Simulation summary

Ag2Sn in C2/m | DFT-r2SCAN | D(E_F) with spin-orbit interaction: 0.30 per eV per atom
HfZr2NiRh2In3 in Amm2 | DFT-r2SCAN | D(E_F) with spin-orbit interaction: 0.41 per eV per atom
ThIr in Cmcm | DFT-r2SCAN | D(E_F) with spin-orbit interaction: 0.57 per eV per atom
Zr3TaPd12 in P4/mmm | DFT-r2SCAN | D(E_F) with spin-orbit interaction: 0.60 per eV per atom
La8Ir3PdTe4 in R-3m | r2SCAN+rVV10 | D(E_F) with spin-orbit interaction: 0.81 per eV per atom
AuSn3Se2 in I4/mmm | r2SCAN+rVV10 | D(E_F) with spin-orbit interaction: 0.28 per eV per atom
GdOs2Si2 in I4/mmm | DFT-r2SCAN | D(E_F) with spin-orbit interaction: 0.54 per eV per atom
Fe5IrSi2 in P-4m2 | DFT-r2SCAN | D(E_F) with spin-orbit interaction: 0.60 per eV per atom | cohesive energy per atom with spin-orbit coupling (SOC): 5.13 eV atom⁻¹
SbP2 in C2/m | r2SCAN+rVV10 | D(E_F) with spin-orbit interaction: 0.09 per eV per atom
W4MoCr in P4/mmm | DFT-r2SCAN | D(E_F) with spin-orbit interaction: 0.47 per eV per atom
TaMnIr2 in P4/mmm | DFT-r2SCAN | D(E_F) with spin-orbit interaction: 0.53 per eV per atom | cohesive energy per atom with spin-orbit coupling (SOC): 6.48 eV atom⁻¹
HfTi2Ta in P4/mmm | DFT-r2SCAN | D(E_F) with spin-orbit interaction: 0.91 per eV per atom | cohesive energy per atom with spin-orbit coupling (SOC): 5.66 eV atom⁻¹
Ta2V3Mo6 in C2/m | DFT-r2SCAN | D(E_F) with spin-orbit interaction: 0.62 per eV per atom
Au2AgAl in Imm2 | DFT-r2SCAN | D(E_F) with spin-orbit interaction: 0.22 per eV per atom
La3Mg7Pt4 in C2/m | DFT-r2SCAN | D(E_F) with spin-orbit interaction: 0.62 per eV per atom | cohesive energy per atom with spin-orbit coupling (SOC): 3.90 eV atom⁻¹
Ca2CuSb2 in Cmc21 | r2SCAN+rVV10 | D(E_F) with spin-orbit interaction: 0.49 per eV per atom